DFT results

DFT (PBEsol) gives TiNiSi2 (No. 63) a cell volume V (Z = 4) of 214.2 Å³.
DFT (r2SCAN) gives Cs2PtF4BrCl (No. 107) a unit-cell volume of 421.7 Å³, a number of atoms in the cell of 18 and a volume per atom of 23.43 Å³.
rev-vdW-DF2 gives K2Li2ZrTe4 (No. 21) a cell volume V (18 atoms) of 613.6 Å³.
DFT (PBE) predicts that InCl3 (No. 12) has a cell volume V (Z = 4) of 515.2 Å³.
DFT-LDA gives IrAl2 (No. 71) a volume of the unit cell of 82.08 Å³ and a number of formula units Z of 2.
GFN1-xTB (tight binding) predicts that SiGe (No. 45) has a volume of the unit cell of 340.6 Å³ and a number of formula units Z of 8.
r²SCAN+rVV10 predicts that PAt3O4 (No. 2) has a cell volume (Z = 8) of 1489 Å³.
r²SCAN+rVV10 gives NiBTe3 (No. 12) a unit cell volume (Z = 4) of 451.4 Å³ and a volume per atom of 22.57 Å³.
DFT (r2SCAN) gives Th3Bi2N2 (No. 12) a cell volume V (Z = 2) of 359.5 Å³ and a volume per atom of 25.68 Å³.
r²SCAN+rVV10 gives Si2(CN2)N2 (Cmc21) a conventional cell volume of 367.1 Å³ and a number of atoms in the cell of 28.
DFT (r2SCAN) predicts that PbTaSe2 (No. 187) has a conventional cell volume of 98.04 Å³, a number of formula units Z of 1 and a volume per atom of 24.51 Å³.
DFT (PBE) gives Rb8SeS3 (Pm-3m) a cell volume of 493.5 Å³ and a number of formula units Z of 1.